DFT results

[MACE-MPA-0+D3(BJ) (machine-learned potential)] Bi2SSe2 (R-3m): volume of the conventional unit cell (hexagonal axes, Z = 3) = 408.4 Å³, volume per atom = 27.23 Å³
[MACE-MPA-0 (machine-learned potential)] SnZnSSe (#186): cell volume V (8 atoms) = 229.5 Å³
[r2SCAN+SOC] ZnCd2HgS3Se (#6): cell volume = 197.7 Å³, number of atoms in the cell = 8
[r2SCAN] Ba2PtNi3 (#166): conventional cell volume (hexagonal axes, Z = 3) = 337.2 Å³
[HISS] La2Ti2SiO9 (C2/m): unit-cell volume (56 atoms) = 688.6 Å³, volume per atom = 12.30 Å³
[r2SCAN] Ni3Pd9B2 (#164): unit-cell volume (14 atoms) = 192.5 Å³, volume per atom = 13.75 Å³
[r2SCAN] DyNi2BeSi (#107): unit cell volume = 139.4 Å³, number of formula units Z = 2
[vdW-DF-C09] Ba3Mg3AsP2H3 (R3): volume of the unit cell (hexagonal axes) = 757.5 Å³, number of atoms in the cell = 36
[PBE] Ga6Al2NP7 (#6): unit-cell volume (Z = 1) = 312.3 Å³, volume per atom = 19.52 Å³
[r2SCAN] Pt3AgO (#10): cell volume (Z = 16) = 1175 Å³, volume per atom = 14.69 Å³
[PET-MAD-S 1.6+D3(BJ) (machine-learned potential)] Sn3SiO8 (#10): unit cell volume = 130.8 Å³, number of formula units Z = 1
[SevenNet-l3i5 (machine-learned potential)] CoPd2Ni (#8): cell volume (Z = 2) = 106.9 Å³
[PBE] cubic perovskite cesium germanium tribromide: volume of the conventional unit cell = 177.8 Å³, number of formula units Z = 1, volume per atom = 35.57 Å³
[revPBE+D3] orthorhombic lanthanum gallate (#62): unit cell volume (Z = 4) = 239.6 Å³
[r2SCAN] Sm6WO12 (#148): conventional cell volume (hexagonal axes) = 827.1 Å³, number of formula units Z = 3, volume per atom = 14.51 Å³
[HSE06] Hf2TaNbCr8 (#115): conventional cell volume = 167.3 Å³, number of atoms in the cell = 12
[PBEsol] Sn3Si3P8 (#6): unit cell volume = 321.2 Å³, number of formula units Z = 1
[PET-MAD-S 1.6 (machine-learned potential)] Sn5GeSe6 (#12): unit cell volume = 639.0 Å³, number of formula units Z = 2
[r2SCAN] CoPt5Cu6 (#189) (remark: doubtful): unit-cell volume = 160.1 Å³, number of formula units Z = 1
[MACE-MPA-0 (machine-learned potential)] AlB2-type magnesium diboride (#191): unit cell volume (3 atoms) = 28.38 Å³
[r2SCAN] ZrSi2C3 (#25): conventional cell volume = 146.9 Å³, number of formula units Z = 2
[PBE] Ba3Ca2LaSi3 (#59): volume of the conventional unit cell = 617.8 Å³, number of atoms in the cell = 18
[vdW-DF-C09] Al2Rh (#123): unit cell volume (3 atoms) = 50.89 Å³
[r2SCAN+U] Ni2PuO6 (#58): unit cell volume = 203.4 Å³, number of atoms in the cell = 18, volume per atom = 11.30 Å³